DFT results

Crystal & Space group & Method & Width of the hyperbolic region [eV] & Average interband dielectric loss factor ε″ over the 800–2500 nm band \\
\hline
BaScZn$_{10}$ & Pmmm & DFT (r2SCAN) & 0.00 & 35 \\
Mg$_2$AgZnGa & P2$_1$/m & DFT (r2SCAN) & 0.00 & 58 \\
DyGa$_3$ & R$\bar{3}$m & DFT (r2SCAN) & 0.00 & 61 \\
Ga$_4$BiSb$_2$Te & I$\bar{4}$2m & r2SCAN+rVV10 & 0.00 & 4.6 \\
NiIr$_5$Zn$_6$ & Cmmm & DFT (r2SCAN) & 0.00 & 22 \\
Ca$_3$Pt$_4$Si$_4$ & Immm & DFT (r2SCAN) & 0.00 & 35 \\
SrCaNi$_2$P$_2$ & P$\bar{3}$m1 & DFT (r2SCAN) & 0.92 & 15 \\
Y$_2$NiIr$_3$Ga$_4$ & P$\bar{4}$m2 & DFT (r2SCAN) & 0.00 & 40 \\
LaAuZn$_3$ & Cmcm & DFT (r2SCAN) & 0.00 & 45 \\
Mg$_3$AgZn & Cmcm & DFT (r2SCAN) & 0.00 & 42 \\
Ti$_2$BiS & R$\bar{3}$m & DFT (r2SCAN) & 0.00 & 39 \\
Ca$_4$Al$_3$Si & Pmm2 & DFT (r2SCAN) & 0.00 & 16 \\
HoTe$_3$ & Cmcm & r2SCAN+rVV10 & 1.98 & 17 \\
Ti3NiC & Cmcm & DFT (r2SCAN) & 0.00 & 43 \\
La$_5$Cu$_4$GaAl$_{15}$ & I4mm & DFT (r2SCAN) & 0.00 & 47 \\
MgZnAl$_6$ & Amm2 & DFT (r2SCAN) & 0.00 & 60 \\
Ru$_6$Ga$_5$Ge & Cmmm & DFT (r2SCAN) & 0.00 & 7.6 \\
La$_2$Pt$_5$Ga$_3$ & Ibam & DFT (r2SCAN) & 0.00 & 43 \\
Y$_2$Au$_3$ZnAl$_4$ & P$\bar{4}$m2 & DFT (r2SCAN) & 0.00 & 26 \\
Ta$_2$Nb$_3$W & Cmmm & DFT (r2SCAN) & 0.00 & 17 \\
Hf$_2$Ti & Pnma & DFT (r2SCAN) & 0.00 & 47 \\
TaNbPt$_2$ & Cmmm & DFT (r2SCAN) & 0.00 & 28 \\
V$_5$W$_4$Zn & P4/mmm & DFT (r2SCAN) & 0.00 & 56 \\
Ta$_5$Mo$_2$ & P$\bar{1}$ & DFT (r2SCAN) & 0.00 & 32 \\